DFT results

| crystal | space group | functional | sizes of spin moments (with spin-orbit coupling, U) [μB] |
|---|---|---|---|
| Tl₂U₃Te₆ | C2/m | r2SCAN+rVV10 | 2.42 |
| UCu₂P₂ | P-3m1 | r²SCAN | 1.84 |